Computed values

Within DFT-r2SCAN, the (210) facet of wurtzite-derived orthorhombic N2SnZn in Pna21 (remark: may be polar) is found to have a surface energy of 1.7 J/m². Within r2SCAN+SOC, the (010) facet of GeSi2Ti2V in Cmmm (12.8 Å film) (remark: doubtful: it includes the strain energy of another functional's geometry) is found to have a surface energy of 1.1 J/m². Within r2SCAN+rVV10, the (001) facet of MnTe in P4/nmm is found to have a surface energy of 0.1 J/m². Within WC, the (100) facet of HfSe2SnTe2 in C2/m (12.4 Å film) is found to have a surface energy of 0.1 J/m². Within DFT-r2SCAN, the (121) surface of AgAlGeSe4 in I-4 (remark: may be polar) is found to have a surface energy of 0.5 J/m². Within DFT-r2SCAN, the (411) facet of brownmillerite-type Al2Ca2O5 (remark: may be polar) is found to have a surface energy of 1.7 J/m². Within DFT-r2SCAN, the (10-12) facet of AsO6SbZn in P-31c (2 O termination above O) is found to have a surface energy of 0.9 J/m². The (103) surface of Zr6RuOs2 in I4/mcm was studied in DFT-r2SCAN, where its surface energy equals 2.0 J/m².